Computed values

Ga2 Ti1 V5 (space group P-4m2) by r2SCAN meta-GGA → bare intraband plasma frequency ħω_p 2.33 eV, lowest bulk plasmon energy 18.36 eV, αs (opaque sample) 41 %, VLT (10 nm film) 17 %, interband ε2 averaged over 800–2500 nm 45
La5TaN6 (space group C2/m) by r2SCAN meta-GGA → bare intraband plasma frequency ħω_p 3.55 eV, lowest of the three principal unscreened plasma energies 3.29 eV, lowest bulk plasmon energy 1.47 eV, width of the transparency window above the plasmon 0.18 eV, αs (opaque sample) 65 %, VLT (10 nm film) 66 %
ZnGa8 (space group I4/mmm) by r2SCAN meta-GGA → bare intraband plasma frequency ħω_p 10.65 eV, lowest of the three principal unscreened plasma energies 10.60 eV, lowest bulk plasmon energy 13.71 eV, −Re(ε)/Im(ε) at a wavelength of 633 nm 3.4, αs (opaque sample) 7 %, VLT (10 nm film) 8 %
Ge1 In5 Mg6 (space group P2/m) by r2SCAN meta-GGA → bare intraband plasma frequency ħω_p 7.67 eV, lowest of the three principal unscreened plasma energies 7.24 eV, lowest bulk plasmon energy 11.96 eV, −Re(ε)/Im(ε) at a wavelength of 633 nm 0.71, αs (opaque sample) 17 %, VLT (10 nm film) 15 %
Bi1 Ca5 (space group Cmmm) by r2SCAN meta-GGA → bare intraband plasma frequency ħω_p 2.71 eV, lowest of the three principal unscreened plasma energies 2.35 eV, lowest bulk plasmon energy 10.19 eV, −Re(ε)/Im(ε) at a wavelength of 633 nm 0.25, αs (opaque sample) 49 %, VLT (10 nm film) 42 %
Nb1 Si1 (space group P212121) by r2SCAN meta-GGA → bare intraband plasma frequency ħω_p 2.20 eV, lowest of the three principal unscreened plasma energies 1.82 eV, lowest bulk plasmon energy 19.98 eV, αs (opaque sample) 44 %, VLT (10 nm film) 21 %, hyperbolic window width 0.00 eV
Sr2MgPt3Si4 (space group P-4m2) by r2SCAN meta-GGA → bare intraband plasma frequency ħω_p 4.81 eV, lowest of the three principal unscreened plasma energies 3.58 eV, lowest bulk plasmon energy 15.66 eV, −Re(ε)/Im(ε) at a wavelength of 633 nm 0.68, αs (opaque sample) 39 %, VLT (10 nm film) 41 %
CaLaPtSi3 (space group Fmmm) by r2SCAN meta-GGA → bare intraband plasma frequency ħω_p 1.92 eV, lowest of the three principal unscreened plasma energies 1.56 eV, lowest bulk plasmon energy 13.99 eV, αs (opaque sample) 53 %, VLT (10 nm film) 23 %, hyperbolic window width 0.00 eV
Ni1 Sc3 Zn2 (space group P4/mmm) by r2SCAN meta-GGA → bare intraband plasma frequency ħω_p 4.80 eV, lowest of the three principal unscreened plasma energies 4.48 eV, lowest bulk plasmon energy 13.33 eV, αs (opaque sample) 46 %, VLT (10 nm film) 36 %, hyperbolic window width 0.00 eV
Pt1 Sn1 Tm1 (space group P-62m) by r2SCAN meta-GGA → bare intraband plasma frequency ħω_p 3.12 eV, lowest of the three principal unscreened plasma energies 2.40 eV, lowest bulk plasmon energy 14.88 eV, αs (opaque sample) 49 %, VLT (10 nm film) 24 %, hyperbolic window width 0.01 eV
Cu1 Ir1 Rh1 Ti1 (space group Pmmm) by r2SCAN meta-GGA → bare intraband plasma frequency ħω_p 4.34 eV, lowest of the three principal unscreened plasma energies 3.32 eV, lowest bulk plasmon energy 23.07 eV, αs (opaque sample) 37 %, VLT (10 nm film) 8 %, hyperbolic window width 0.00 eV
Al2 Au2 La1 Mg1 (space group P-3m1) by r2SCAN meta-GGA → bare intraband plasma frequency ħω_p 4.76 eV, lowest of the three principal unscreened plasma energies 3.26 eV, lowest bulk plasmon energy 12.73 eV, −Re(ε)/Im(ε) at a wavelength of 633 nm 0.07, αs (opaque sample) 41 %, VLT (10 nm film) 29 %
Ag1 Ge2 Ni1 Sr1 (space group I-4m2) by r2SCAN meta-GGA → bare intraband plasma frequency ħω_p 5.01 eV, lowest of the three principal unscreened plasma energies 4.66 eV, lowest bulk plasmon energy 13.54 eV, αs (opaque sample) 45 %, VLT (10 nm film) 38 %, hyperbolic window width 0.00 eV
Ca6 F1 O5 (space group C2/m) by r2SCAN meta-GGA → bare intraband plasma frequency ħω_p 3.21 eV, lowest of the three principal unscreened plasma energies 3.13 eV, lowest bulk plasmon energy 1.83 eV, width of the transparency window above the plasmon 3.73 eV, αs (opaque sample) 54 %, VLT (10 nm film) 97 %
Ag5 Mg1 Sc4 (space group P4/mmm) by r2SCAN meta-GGA → bare intraband plasma frequency ħω_p 4.73 eV, lowest of the three principal unscreened plasma energies 4.51 eV, lowest bulk plasmon energy 11.02 eV, −Re(ε)/Im(ε) at a wavelength of 633 nm 0.30, αs (opaque sample) 39 %, VLT (10 nm film) 42 %
Y2Pt4Ge3Sb (space group P-4m2) by r2SCAN meta-GGA → bare intraband plasma frequency ħω_p 4.04 eV, lowest of the three principal unscreened plasma energies 3.57 eV, lowest bulk plasmon energy 15.61 eV, αs (opaque sample) 46 %, VLT (10 nm film) 29 %, hyperbolic window width 0.00 eV
Ag2 Al1 Se4 Sr1 (space group I222) by r²SCAN+rVV10 → bare intraband plasma frequency ħω_p 2.15 eV, lowest of the three principal unscreened plasma energies 1.91 eV, lowest bulk plasmon energy 15.06 eV, αs (opaque sample) 76 %, VLT (10 nm film) 78 %, hyperbolic window width 0.00 eV
Fe4 Ni3 (space group P6/mmm) by r2SCAN meta-GGA → bare intraband plasma frequency ħω_p 5.86 eV, lowest of the three principal unscreened plasma energies 5.79 eV, lowest bulk plasmon energy 9.37 eV, −Re(ε)/Im(ε) at a wavelength of 633 nm 0.22, αs (opaque sample) 34 %, VLT (10 nm film) 18 %
Cu1 Pd2 Te2 (space group Ibam) by r2SCAN meta-GGA → bare intraband plasma frequency ħω_p 4.42 eV, lowest of the three principal unscreened plasma energies 3.57 eV, lowest bulk plasmon energy 16.42 eV, −Re(ε)/Im(ε) at a wavelength of 633 nm 0.47, αs (opaque sample) 38 %, VLT (10 nm film) 42 %
Ru1 Tc1 Zr2 (space group Fm-3m) by r2SCAN meta-GGA → bare intraband plasma frequency ħω_p 6.32 eV, lowest bulk plasmon energy 11.75 eV, αs (opaque sample) 44 %, VLT (10 nm film) 17 %, interband ε2 averaged over 800–2500 nm 11
Mg5Ir4Sn (space group C2/m) by r2SCAN meta-GGA → bare intraband plasma frequency ħω_p 4.16 eV, lowest of the three principal unscreened plasma energies 3.71 eV, lowest bulk plasmon energy 18.11 eV, −Re(ε)/Im(ε) at a wavelength of 633 nm 0.44, αs (opaque sample) 38 %, VLT (10 nm film) 30 %
Bi2 Mg1 (space group C2/m) by r²SCAN+rVV10 → bare intraband plasma frequency ħω_p 6.53 eV, lowest of the three principal unscreened plasma energies 4.65 eV, lowest bulk plasmon energy 12.85 eV, −Re(ε)/Im(ε) at a wavelength of 633 nm 0.50, αs (opaque sample) 31 %, VLT (10 nm film) 25 %
Y5Rh2Ge (space group I4/mcm) by r2SCAN meta-GGA → bare intraband plasma frequency ħω_p 2.41 eV, lowest of the three principal unscreened plasma energies 2.34 eV, lowest bulk plasmon energy 13.10 eV, −Re(ε)/Im(ε) at a wavelength of 633 nm 0.02, αs (opaque sample) 45 %, VLT (10 nm film) 28 %
Hf5Ni2Pt (space group Ibam) by r2SCAN meta-GGA → bare intraband plasma frequency ħω_p 2.23 eV, lowest of the three principal unscreened plasma energies 1.51 eV, lowest bulk plasmon energy 16.79 eV, −Re(ε)/Im(ε) at a wavelength of 633 nm 0.14, αs (opaque sample) 41 %, VLT (10 nm film) 25 %
AgMn2S4 (space group Fd-3m) by r2SCAN meta-GGA → bare intraband plasma frequency ħω_p 2.21 eV, lowest bulk plasmon energy 19.38 eV, αs (opaque sample) 61 %, VLT (10 nm film) 48 %, interband ε2 averaged over 800–2500 nm 14
Hf1 Nb1 Si1 (space group P4/nmm) by r2SCAN meta-GGA → bare intraband plasma frequency ħω_p 4.43 eV, lowest of the three principal unscreened plasma energies 3.26 eV, lowest bulk plasmon energy 18.34 eV, αs (opaque sample) 43 %, VLT (10 nm film) 23 %, hyperbolic window width 0.00 eV
Cu1 Hf1 Sn1 (space group P63mc) by r2SCAN meta-GGA → bare intraband plasma frequency ħω_p 3.25 eV, lowest of the three principal unscreened plasma energies 2.30 eV, lowest bulk plasmon energy 15.54 eV, αs (opaque sample) 49 %, VLT (10 nm film) 27 %, hyperbolic window width 0.00 eV
Ge1 Pd3 Sr1 (space group Imma) by r2SCAN meta-GGA → bare intraband plasma frequency ħω_p 3.92 eV, lowest of the three principal unscreened plasma energies 3.68 eV, lowest bulk plasmon energy 9.57 eV, αs (opaque sample) 46 %, VLT (10 nm film) 28 %, hyperbolic window width 0.00 eV
Ag5 Te3 (space group I4/mcm) by r²SCAN+rVV10 → bare intraband plasma frequency ħω_p 2.97 eV, lowest of the three principal unscreened plasma energies 2.43 eV, lowest bulk plasmon energy 1.16 eV, width of the transparency window above the plasmon 0.00 eV, αs (opaque sample) 61 %, VLT (10 nm film) 29 %
Zr2TiN2 (space group C2/m) by r2SCAN meta-GGA → bare intraband plasma frequency ħω_p 3.28 eV, lowest of the three principal unscreened plasma energies 2.47 eV, lowest bulk plasmon energy 14.93 eV, −Re(ε)/Im(ε) at a wavelength of 633 nm 0.01, αs (opaque sample) 44 %, VLT (10 nm film) 28 %
LaPdPtGa (space group P-6m2) by r2SCAN meta-GGA → bare intraband plasma frequency ħω_p 4.64 eV, lowest of the three principal unscreened plasma energies 3.54 eV, lowest bulk plasmon energy 12.18 eV, −Re(ε)/Im(ε) at a wavelength of 633 nm 0.35, αs (opaque sample) 40 %, VLT (10 nm film) 43 %
C4 Nb6 Pt1 (space group Cmcm) by r2SCAN meta-GGA → bare intraband plasma frequency ħω_p 3.30 eV, lowest of the three principal unscreened plasma energies 2.36 eV, lowest bulk plasmon energy 21.58 eV, αs (opaque sample) 41 %, VLT (10 nm film) 22 %, hyperbolic window width 0.00 eV